First-principles data

ZnSc4P4S [R3m] / HSE / cell volume (hexagonal axes): 747.2 Å³ / number of formula units Z: 3 / volume per atom: 24.91 Å³